r2SCAN predicts that a disordered solid solution of Cu0.492Al0.508 (space group Fm-3m) has a mixing enthalpy of -104.4 meV per atom, a solid-solution interaction parameter W of -0.418 eV per shared site, a ρ_calc of 5.61 g/cm^3 and a relative volume deviation from Vegard's law of -2.0 %.
r2SCAN gives Cu2AlBSe4 (space group I-4) a root-mean-square displacement of Cu along one axis at 298 K of 0.117 Å, a root-mean-square displacement of Al along one axis at 298 K of 0.089 Å, a root-mean-square displacement of B along one axis at 298 K of 0.087 Å and a root-mean-square displacement of Se along one axis at 298 K of 0.084 Å.
r2SCAN gives antimony replacing silicon at the interface between ZrSi(001) and Si(111) (1.95×10¹⁴ per cm²) (remark: the contact is strongly strained; an idealized interface; this method failed its lab check) a ΔE vs. main interface site (Si site, Si interior) of 0.96 eV, an energy change on moving the solute from the main interface site to a substitutional site in the 6th Si atomic layer of 0.93 eV, a relative energy (Si site in the 3rd Si atomic layer vs. main interface site) of 0.72 eV, an E_rel (substitutional, Si atomic layer 2, main interface site = 0) of 0.48 eV, a relative energy E_rel on a lattice site in the 1st atomic plane of Si (main interface site taken as zero) of 0.00 eV and a relative energy when substituting for Si in the first ZrSi atomic layer (main interface site = 0) of 0.58 eV.
r2SCAN predicts that Lu15ScO24 (lutetium scandium oxide) (space group C2) has an elastic tensor component C44 of 85.8 GPa, an elastic tensor component C55 of 64.5 GPa, an elastic tensor component C66 of 81.0 GPa, an elastic tensor component C15 of 0.1 GPa, an elastic tensor component C25 of -0.1 GPa and an elastic tensor component C35 of -0.3 GPa.
r²SCAN+D3(BJ)+SOC gives Rh3Sb (rhodium antimonide) (space group P63/mmc) a computed band-gap energy of 0.0 eV.
r²SCAN + SOC gives electrons in MgHg3Se4 (space group P-43m) (remark: The undoped crystal's own electrons and holes change the coefficient by 10 μV/K or more up to 10¹⁸ per cm³ at 600 K and up to 10¹⁹ at 900 K, and the second set's often at heavier doping and lower temperature too. Those values hang on the gap, and on giving electrons and holes the same relaxation time. r2SCAN usually makes a gap too narrow. HSE06 gives these bands a gap of 0.65 eV) a (PF/τ)_max (300 K) of 0.70 ×10¹⁰ W/(m K² s), a (PF/τ)_max (600 K) of 2.1 ×10¹⁰ W/(m K² s) and a (PF/τ)_max (900 K) of 4.3 ×10¹⁰ W/(m K² s).
r²SCAN+rVV10 predicts that Tl9CeTe6 (thallium cerium telluride) (space group I4/m) has a formation energy relative to the convex hull of 0.0 meV per atom, a cohesive energy of 3.11 eV atom⁻¹, a ρ_calc of 8.66 g/cm^3 and a formation energy per atom including spin-orbit coupling of -0.519 eV atom⁻¹.
r2SCAN predicts that CsCl-type TiBe has an incompressibility of 130 GPa.